Calculated properties

HSE06 run on α-quartz silicon(IV) oxide, Vac_O-mediated C_O diffusion, neutral, unpaired electrons: 2 (remark: The r2SCAN search in the smaller supercell gave a path whose top lies 0.2 eV above this path's highest saddle in that same cell) finished: migration barrier (in all three dimensions) = 4.45 eV
RPA+ on r2SCAN's orbitals run on tetragonal tin(II) oxide, interstitial Cu diffusion, +1 charge state (remark: this method missed its lab check) finished: migration barrier (within the (0 0 1) plane) = 0.45 eV
RPA+ on r2SCAN's orbitals run on rutile titanium(IV) oxide, interstitial Cl diffusion, -1 charge state (remark: r2SCAN's barrier changed by +0.42 eV from the smaller supercell to the larger, so it may not be converged in the cell's size; In r2SCAN another form that isn't compact lies up to 0.5 eV below the one that the barrier counts from; this method missed its lab check) finished: migration barrier (in all three dimensions) = 1.46 eV
HSE06 run on BAs (F-43m), Au migration by the interstitial mechanism, zinc-blende, charge +1 finished: migration barrier (in all three dimensions) = 0.74 eV
r2SCAN on a learned potential's paths run on tetragonal lead(II) titanate, Vac_O migration, ion charge: -2, path: the easiest finished: migration barrier = 0.69 eV
r2SCAN on a learned potential's paths run on MnS₄Sn₂ (Imma, No. 74), interstitial S diffusion, path: the easiest finished: migration barrier = 0.30 eV
r2SCAN run on InGaAs2 (P-4m2), S migration by the vacancy mechanism, ordered zinc-blende, on As's site, paired with a vacancy of As, charge +2 (remark: The search reached its limit of time before it had tried every likely hop, so a lower path is likelier than usual; The guest and the vacancy have formal charges of one sign, so they may repel, and be kept together only by the definition) finished: migration barrier (along [0 1 0]) = 2.32 eV, top of the highest hop in which the guest moves = 2.31 eV, upper bound on the migration barrier (within the (0 0 1) plane) = 2.43 eV, upper bound on the migration barrier (in all three dimensions) = 2.54 eV
r2SCAN run on hexagonal lanthanum sesquioxide, interstitial He diffusion, neutral (remark: The lowest form's or the saddle's largest moves, in the smaller cell and then in HSE06, add up to over 0.8 Å, so HSE06's value is less sure) finished: migration barrier (within the (0 0 1) plane) = 1.17 eV, upper bound on the migration barrier (in all three dimensions) = 1.76 eV
RPA+ on HSE06's orbitals run on wurtzite aluminium nitride, interstitial C diffusion, +2 charge state (remark: this method missed its lab check) finished: migration barrier (within the (0 0 1) plane) = 1.46 eV
HSE06 run on 3C-carborundum, interstitial Ta diffusion, +1 charge state (remark: r2SCAN's barrier changed by -0.30 eV from the smaller supercell to the larger, so it may not be converged in the cell's size; In r2SCAN, at the lowest form, the triplet lies only +0.33 eV from the closed shell before it relaxes, and it has a path only in the smaller cell) finished: migration barrier (in all three dimensions) = 1.28 eV
r2SCAN+U on a learned potential's paths run on Mg7NiO8 (P4/mmm), Mg migration by the vacancy mechanism, charge: 2, path: the easiest finished: migration barrier = 2.15 eV
RPA+ on r2SCAN's orbitals run on corundum aluminum(III) oxide, interstitial Ga diffusion, +3 charge state (remark: this method missed its lab check) finished: migration barrier (in all three dimensions) = 2.86 eV
HSE06 run on ZnTe, Cu migration by the interstitial mechanism, zinc-blende, charge +1 (remark: this method missed its lab check) finished: migration barrier (in all three dimensions) = 0.20 eV
HSE06 on a learned potential's paths run on GeO₅Sn₃ (P2₁, No. 4), interstitial Sn diffusion, ion charge: 2, path: the easiest finished: migration barrier = 0.29 eV
r2SCAN run on BN, Br migration by the interstitial mechanism, zinc-blende, charge +1 (remark: this method missed its lab check) finished: migration barrier (in all three dimensions) = 5.71 eV
CCSD(T) embedded in RPA+ run on rock-salt burnt lime, Vac_Ca migration, -2 charge state (remark: not checked against measurements) finished: migration barrier (one hop, over the shortest distance, 3.39 Å) = 2.18 eV
RPA+ on HSE06's orbitals run on ordered zinc-blende Si₀.₅Ge₀.₅, interstitial Ta diffusion, neutral, unpaired electrons: 1 (remark: If the spin changes on the way, to 3 unpaired electrons, the barrier in r2SCAN could be as low as 2.05 eV; If the spin changes on the way, to 3 unpaired electrons, the barrier in HSE06 could be as low as 2.01 eV) finished: migration barrier (in all three dimensions) = 2.29 eV
r2SCAN run on LiTaO3, Na migration by the interstitial mechanism, rhombohedral, charge +1 (remark: this method missed its lab check) finished: migration barrier (in all three dimensions) = 2.26 eV
RPA+ on HSE06's orbitals run on ordered ferroelectric Hf₀.₅Zr₀.₅O₂, interstitial H diffusion, -1 charge state (remark: this method missed its lab check) finished: migration barrier (along [0 0 1]) = 0.76 eV
RPA+ on r2SCAN's orbitals run on HfO2, Br migration by the interstitial mechanism, polar orthorhombic, charge -1 (remark: In r2SCAN a form with the displaced host atom further from the guest, or the host further rearranged, lies up to 0.3 eV below the lowest compact form; this method missed its lab check) finished: migration barrier (along [0 0 1]) = 1.14 eV
r2SCAN+U on a learned potential's paths run on La4Ni3O8 (I4/mmm), La migration by the interstitial mechanism, charge: 3, path: the easiest finished: migration barrier = 4.12 eV
r2SCAN on a learned potential's paths run on O₆Pm₃Sm (R3̄, No. 148), Vac_O migration, ion charge: -2, path: the easiest finished: migration barrier = 0.95 eV
RPA+ on r2SCAN's orbitals run on zinc-blende ZnSe, interstitial S diffusion, neutral (remark: this method missed its lab check) finished: migration barrier (in all three dimensions) = 0.35 eV
HSE06 run on Si2N2O (Cmc21), Cu migration by the interstitial mechanism, orthorhombic, charge +1 finished: migration barrier (along [0 0 1]) = 0.25 eV